Calculated properties

[r²SCAN with HSE06 band edges] AlZn₂O₂N in #36, Li(Zn) center (remark: further charges may be stable): emission width at 300 K (electron capture at charge 0) = 0.59 eV
[r²SCAN] Sc₆NiSe₅ in #12: reflectance (450 nm) = 31 %, reflectance (550 nm) = 26 %, reflectance (633 nm) = 28 %, reflectance (650 nm) = 29 %
[GGA-PBEsol] Mo₂Ge₃ in #139: energy of formation = -0.10 eV/atom
[r²SCAN with spin–orbit coupling] NaLiZn2F6 in C2/c: valence spin splitting = 0.00 meV, valence spin splitting coefficient α = 0.00 eV Å, conduction spin splitting = 0.00 meV, conduction spin splitting coefficient α = 0.00 eV Å